YAlSi2 (space group No. 164) by DFT (r2SCAN) -> logarithmic moment ω_log of the Eliashberg spectral function at the r2SCAN level 20.5 meV, intrinsic London penetration depth calculated with r²SCAN 56 nm, clean-limit coherence length (r2SCAN) 2706 nm, r2SCAN-calculated λ × mean-squared phonon energy 299 meV²
Zn8Al (space group No. 166) by DFT (r2SCAN) -> logarithmic moment ω_log of the Eliashberg spectral function at the r2SCAN level 12.1 meV, intrinsic London penetration depth calculated with r²SCAN 30 nm, clean-limit coherence length (r2SCAN) 1656 nm, r2SCAN-calculated λ × mean-squared phonon energy 137 meV²
TiCu2Zn (space group Fm-3m) by DFT (r2SCAN) -> logarithmic moment ω_log of the Eliashberg spectral function at the r2SCAN level 15.2 meV, r2SCAN-calculated λ × mean-squared phonon energy 91 meV²
Zr2TiMoGa2 (space group No. 71) by DFT (r2SCAN) -> logarithmic moment ω_log of the Eliashberg spectral function at the r2SCAN level 17.2 meV, intrinsic London penetration depth calculated with r²SCAN 55 nm, coherence length ξ of the defect-free superconductor 442 nm, r2SCAN-calculated λ × mean-squared phonon energy 192 meV²
Ti3GeC2 (space group No. 194) by DFT (r2SCAN) -> logarithmic moment ω_log of the Eliashberg spectral function at the r2SCAN level 29.8 meV, r2SCAN-calculated λ × mean-squared phonon energy 482 meV²
LiAu3 (space group Pm-3m) by DFT (r2SCAN) -> logarithmic moment ω_log of the Eliashberg spectral function at the r2SCAN level 8.5 meV, product λ⟨ω²⟩ of EPC constant and mean square phonon frequency 53 meV²
TiNb4In (space group No. 65) by DFT (r2SCAN) -> logarithmic moment ω_log of the Eliashberg spectral function at the r2SCAN level 14.2 meV, intrinsic London penetration depth calculated with r²SCAN 64 nm, clean-limit coherence length (r2SCAN) 59 nm, superconducting gap variation over the Fermi surface (r2SCAN) 42 %, r2SCAN-calculated λ × mean-squared phonon energy 225 meV², μ₀H_c(0 K) 68 mT
Ba2Cd (space group No. 139) by DFT (r2SCAN) -> logarithmic moment ω_log of the Eliashberg spectral function at the r2SCAN level 6.6 meV, intrinsic London penetration depth calculated with r²SCAN 68 nm, clean-limit coherence length (r2SCAN) 4094 nm, product λ⟨ω²⟩ of EPC constant and mean square phonon frequency 21 meV²
Li2MgB2 (space group No. 166) by DFT (r2SCAN) -> logarithmic moment ω_log of the Eliashberg spectral function at the r2SCAN level 45.0 meV, intrinsic London penetration depth calculated with r²SCAN 46 nm, clean-limit coherence length (r2SCAN) 453 nm, superconducting gap variation over the Fermi surface (r2SCAN) 260 %, r2SCAN-calculated λ × mean-squared phonon energy 1718 meV²
BaLa3Bi4 (space group No. 221) by DFT (r2SCAN) -> logarithmic moment ω_log of the Eliashberg spectral function at the r2SCAN level 8.2 meV, r2SCAN-calculated λ × mean-squared phonon energy 26 meV²
SrMg2Ga2 (space group No. 139) by DFT (r2SCAN) -> logarithmic moment ω_log of the Eliashberg spectral function at the r2SCAN level 14.4 meV, r2SCAN-calculated λ × mean-squared phonon energy 108 meV²